DFT results

r2SCAN predicts that Mn2HfGeN4 in Cm (remark: not the ground state; without LO-TO splitting) has a highest zone-center phonon frequency of 834 cm⁻¹.
r2SCAN gives intermetallic Mn₂Fe₅Zn in I4/mmm (remark: doubtful: it relaxed to a cell whose proportions differ from the given one's by over 8%; without LO-TO splitting) a highest zone-center phonon frequency of 297 cm⁻¹.